DFT results

Our DFT code (r2SCAN) predicts that GaSb:Zn (N_Zn = 10^19 cm⁻³, T<sub>growth</sub> = 700 °C, anion share = 1) (remark: in holes, at the solubility limit) has a log10 of the doping limit in cm⁻³ of 20.80.
Our DFT code (r2SCAN) predicts that GaAs:Zn (N_Zn = 10^18.5 cm⁻³, T<sub>growth</sub> = 900 °C, anion share = 1) (remark: in holes, at the solubility limit) has a log10 of the doping limit in cm⁻³ of 20.34.
HSE06 defect energies in mass action gives 4H-SiC, doped with 10^20.4 cm⁻³ Al, grown at 2200 °C with anion share 1 and 10^−1 bar of hydrogen, annealed at 1200 °C (remark: hydrogen from H2 or its compound with the anion, whichever gives it the lower chemical potential; in holes, at the solubility limit) a log10 of the doping limit in cm⁻³ of 19.38.
VASP (PBEsol with hybrid band edges) predicts that GaAs:Zn (N_Zn = 10^19.3 cm⁻³, T<sub>growth</sub> = 900 °C, anion share = 1) (remark: in holes, at the solubility limit) has a log10 of the doping limit in cm⁻³ of 19.94.
Our DFT code (r2SCAN) predicts that ZnTe:Na (N_Na = 10^19.4 cm⁻³, T<sub>growth</sub> = 300 °C, anion share = 0.31) (remark: in holes, at the solubility limit) has a log10 of the doping limit in cm⁻³ of 14.75.
VASP (PBEsol with hybrid band edges) gives Si:B (N_B = 10^19.45 cm⁻³, T<sub>growth</sub> = 1200 °C) (remark: in holes, at the solubility limit) a log10 of the doping limit in cm⁻³ of 19.95.
VASP (PBEsol) gives P-doped CuInSe<sub>2</sub> (10^18 cm⁻³) grown at 600 °C with an anion share of 1 and a Cu share of 0.8 (remark: in holes, at the solubility limit) a log10 of the doping limit in cm⁻³ of 20.88.
VASP (PBEsol) predicts that a crystal of BP with beryllium doping of 10^19 per cm³, thermally annealed at 600 °C following 1100 °C growth at anion share 0.5 under hydrogen at 10^−1 bar (remark: in holes, at the solubility limit) has a log10 of the doping limit in cm⁻³ of 19.55.
Our DFT code (r2SCAN) gives MoS<sub>2</sub>:Nb (N_Nb = 10^19 cm⁻³, T<sub>growth</sub> = 480 °C, anion share = 0) (remark: in holes, at the solubility limit) a log10 of the doping limit in cm⁻³ of 18.90.
VASP (PBEsol with hybrid band edges) predicts that Ge:Al (N_Al = 10^19.63 cm⁻³, T<sub>growth</sub> = 900 °C) (remark: in holes, at the solubility limit) has a log10 of the doping limit in cm⁻³ of 20.46.
VASP (PBEsol with hybrid band edges) predicts that SnO:Na (N_Na = 10^19.7 cm⁻³, T<sub>growth</sub> = 475 °C, anion share = 1) (remark: in holes, at the solubility limit) has a log10 of the doping limit in cm⁻³ of 18.50.
VASP (PBEsol with hybrid band edges) gives a 4H-SiC crystal grown in hydrogen (10^0 bar, 1525 °C, anion share 0.8) with Ga incorporated at 10^18.5 cm⁻³ (remark: hydrogen from H2 or its compound with the anion, whichever gives it the lower chemical potential; in holes, at the solubility limit) a log10 of the doping limit in cm⁻³ of 15.02.
VASP (PBEsol) gives a solid solution of 20 mol% WS<sub>2</sub> in MoS<sub>2</sub>, Ta-doped at a level of 10^17.5 cm⁻³, after growth at 1025 °C with anion share 0.7 (remark: in holes, at the solubility limit) a log10 of the doping limit in cm⁻³ of 20.98.